DFT results

- R-3m RbLuO2(0001) on Fm-3m ThO2(111): r2SCAN+rVV10 with HSE06 band edges valence offset (film less substrate) 4.41 eV, conduction offset (film less substrate) 3.54 eV
- Cm AlGa3N4(010) [wurtzite (11-20)] on Fd-3m Ca2Ta2O7(100): r2SCAN+rVV10 with HSE06 band edges valence offset (film less substrate) -0.284 eV, conduction offset (film less substrate) -0.263 eV
- Na2S(111) on InSb(111)A, lattice match 2: r2SCAN+rVV10 with HSE06 band edges valence offset (film less substrate) -2.31 eV, conduction offset (film less substrate) 1.19 eV
- LiTa3O8(110) on Li2Se(110): r2SCAN+rVV10 with HSE06 band edges valence offset (film less substrate) -2.71 eV, conduction offset (film less substrate) -1.49 eV
- Pm-3m K3OI(110) on F-43m InP(110): r2SCAN+rVV10 with HSE06 band edges valence offset (film less substrate) 1.27 eV, conduction offset (film less substrate) 2.24 eV
- R-3m YOF(0001) on P-3m1 La2O3(0001): r2SCAN+rVV10 with HSE06 band edges valence offset (film less substrate) 0.31 eV, conduction offset (film less substrate) 1.70 eV
- MgPSe3(0001) on hexagonal MoTe2(0001), lattice match 2: r2SCAN+rVV10 with HSE06 band edges valence offset (film less substrate) -1.53 eV, conduction offset (film less substrate) 0.265 eV
- cubic CdS(110) on ScAlN2(010) [wurtzite (10-10)]: r2SCAN+rVV10 with HSE06 band edges valence offset (film less substrate) -0.31 eV, conduction offset (film less substrate) -2.41 eV
- BaMg2Bi2(10-11) on SnO2(100): r2SCAN+rVV10 with HSE06 band edges valence offset (film less substrate) 3.84 eV, conduction offset (film less substrate) 1.56 eV
- Imma Zn2SnO4(010) [spinel (110)] on P21/c As2Se3(010): r2SCAN+rVV10 with HSE06 band edges valence offset (film less substrate) -1.62 eV, conduction offset (film less substrate) -0.77 eV
- ZrOS(110) on GaAs(110): r2SCAN+rVV10 with HSE06 band edges valence offset (film less substrate) -2.03 eV, conduction offset (film less substrate) 0.14 eV
- CsHgF3(110) on CuInSe2(110): r2SCAN+rVV10 with HSE06 band edges valence offset (film less substrate) -1.64 eV, conduction offset (film less substrate) -0.0553 eV
- SrTiO3(110) on Dy2O3(110): r2SCAN+rVV10 with HSE06 band edges (remark: 4f levels left out) valence offset (film less substrate) 0.0437 eV, conduction offset (film less substrate) -2.11 eV
- NaInSe2(10-11) on trigonal Pr2O3(01-11): r2SCAN+rVV10 with HSE06 band edges (remark: 4f levels left out) valence offset (film less substrate) 0.889 eV, conduction offset (film less substrate) -2.52 eV
- RuAs2(010) on SiGe(110): r2SCAN+rVV10 with HSE06 band edges valence offset (film less substrate) -0.94 eV, conduction offset (film less substrate) -0.95 eV
- BiGaO3(010) on rhombohedral MoS2(0001): r2SCAN+rVV10 with HSE06 band edges valence offset (film less substrate) 0.23 eV, conduction offset (film less substrate) 1.76 eV
- SiC(110) [F-43m] on BaF2(110): r2SCAN+rVV10 with HSE06 band edges valence offset (film less substrate) 5.21 eV, conduction offset (film less substrate) -1.41 eV
- Ba4Ta2O9(10-10) on Te(10-10): r2SCAN+rVV10 with HSE06 band edges valence offset (film less substrate) -1.43 eV, conduction offset (film less substrate) 3.75 eV
- InN(11-20) on Ga2AsP(100) [zincblende (110)]: r2SCAN+rVV10 with HSE06 band edges valence offset (film less substrate) -0.87 eV, conduction offset (film less substrate) -1.95 eV
- InNbO4(110) on cubic ZnS(110): r2SCAN+rVV10 with HSE06 band edges valence offset (film less substrate) -1.89 eV, conduction offset (film less substrate) -0.424 eV
- KInTe2(110) on monoclinic ZrO2(11-1): r2SCAN+rVV10 with HSE06 band edges valence offset (film less substrate) 2.72 eV, conduction offset (film less substrate) -0.877 eV
- Na3Sb(10-11) on Ba3P2O8(01-15): r2SCAN+rVV10 with HSE06 band edges valence offset (film less substrate) 3.81 eV, conduction offset (film less substrate) -2.36 eV
- Fm-3m LaN(100) on F-43m GaAs(100): r2SCAN+rVV10 with HSE06 band edges valence offset (film less substrate) -0.82 eV, conduction offset (film less substrate) -1.48 eV
- SrF2(111) on Rb2Te(111): r2SCAN+rVV10 with HSE06 band edges valence offset (film less substrate) -5.59 eV, conduction offset (film less substrate) 0.96 eV
- cubic CdS(100) on InGaP2(001) [zincblende (100)], lattice match 4: r2SCAN+rVV10 with HSE06 band edges (remark: not checked against measurements) valence offset (film less substrate) -0.77 eV, conduction offset (film less substrate) -0.44 eV
- P-4m2 InGaSb2(100) [zincblende (110)] on I-42d CuAlTe2(001): r2SCAN+rVV10 with HSE06 band edges valence offset (film less substrate) 0.687 eV, conduction offset (film less substrate) -1.31 eV
- Pnma LaGaO3(100) on P-43m Cu3TaSe4(110): r2SCAN+rVV10 with HSE06 band edges valence offset (film less substrate) -2.64 eV, conduction offset (film less substrate) 0.46 eV
- R-3m CuGaO2(01-12) on Fm-3m MgO(100): r2SCAN+rVV10 with HSE06 band edges valence offset (film less substrate) 2.12 eV, conduction offset (film less substrate) -2.13 eV
- F-43m CuI(110) on F-43m GaSb(110): r2SCAN+rVV10 with dielectric-dependent hybrid r2SCAN band edges (remark: not checked against measurements) valence offset (film less substrate) -0.97 eV, conduction offset (film less substrate) 1.39 eV
- Zn3P2(100) on YScO3(001): r2SCAN+rVV10 with HSE06 band edges valence offset (film less substrate) 2.40 eV, conduction offset (film less substrate) -2.73 eV
- I-42d CuAlSe2(103) on I-42d CuInSe2(103): DFT-HSE06 (remark: not checked against measurements) valence offset (film less substrate) -0.25 eV, conduction offset (film less substrate) 1.32 eV
- Ba2OTe(001) on Bi2Al4O9(001): r2SCAN+rVV10 with HSE06 band edges valence offset (film less substrate) 1.60 eV, conduction offset (film less substrate) 0.15 eV